Simulation summary

At the r2SCAN+rVV10 level, the strontium magnesium bromide SrMgBr4 (space group P2/m) shows a nearest-neighbour bond length d(Mg–Br) of 2.70 angstrom and a nearest-neighbour bond length d(Sr–Br) of 3.01 angstrom. According to GGA-PBEsol, YLu3Sb2Te2 (space group Cm) has a lowest optical phonon frequency at Γ (imaginary shown as negative) of 63.49 cm⁻¹. At the r²SCAN level, ordered Pd3Ga0.5Al0.5 (space group Cmmm) shows an unscreened intraband plasma energy of 4.53 eV, a minimum unscreened ħω_p over polarizations of 4.26 eV, a LSPR quality factor −ε′/ε″ (λ = 633 nm) of 0.25, a solar absorptance αs (opaque) of 39 %, a luminous transmittance T_lum for a 10 nm thin film of 23 % and a spectral width of the indefinite-permittivity range of 0.00 eV. At the r2SCAN+rVV10 level, C15H19NO3 (space group P21) shows a nitrogen 2p occupation number per atom of 3.6 and an occupied N 2p band centre relative to the VBM of -3.75 eV. At the r2SCAN+U level, the cobalt chromium oxide Co3CrO8 (space group Cc) shows a C44 of 66.8 GPa, a C55 of 63.6 GPa, a C66 of 91.6 GPa, a C15 of 1.2 GPa, a C25 of 1.4 GPa and a C35 of 3.1 GPa. According to r²SCAN, IrCu2Ga8 intermetallic (space group C2/m) has a worst-axis ρ0λ of 27.7 ×10⁻¹⁶ Ω m². According to SCAN, γ-TiAl (+1.2% shear strain between [001] and [110]) has a DOS near EF (about ±0.2 eV) of 0.778 states/eV per atom, an average vF of 4.096 10⁵ m/s, an E_strained − E_unstrained of 0.901 meV atom⁻¹ and a shear stress τ of 1.607 GPa. According to HSE06+SOC, negative charge carriers (e⁻) in cubic CsPbCl3 (space group Pm-3m) has a S at carrier concentration 1e+18 cm⁻³ and T = 300 K of -284 μV K⁻¹, a S at carrier concentration 1e+19 cm⁻³ and T = 300 K of -116 μV K⁻¹ and a S at carrier concentration 1e+20 cm⁻³ and T = 300 K of -35 μV K⁻¹. According to r²SCAN, the scandium osmium molybdenum oxide Sc15OsMo8O48 (space group Fmm2) has a formation energy from the elements of -2.95 eV per atom. At the r²SCAN level, the strontium carbide Sr2C3 (space group Fdd2) shows a powder d_eff of 18.5 pm/V, a maximum SHG coefficient d for parallel pump and harmonic polarizations of 28.7 pm/V and a Miller coefficient of 0.138 pm/V. At the r²SCAN level, Mg2GeO4 (space group Imma) shows a Mg rms displacement from equilibrium along a, ⟨u_a²⟩^(1/2), at 298 K of 0.069 angstrom, an RMS atomic displacement (Mg, b axis, 298 K) of 0.067 angstrom, a 298 K rms displacement ⟨u_c²⟩^(1/2) of magnesium atoms of 0.068 angstrom, a Ge rms displacement from equilibrium along a, ⟨u_a²⟩^(1/2), at 298 K of 0.064 angstrom, an RMS atomic displacement (Ge, b axis, 298 K) of 0.054 angstrom and a 298 K rms displacement ⟨u_c²⟩^(1/2) of germanium atoms of 0.053 angstrom. According to PET-MAD-S 1.6 (machine-learned potential), MgHgSnPbP4 (space group I-4) has an elastic-constant Debye temperature TD of 238.7 K.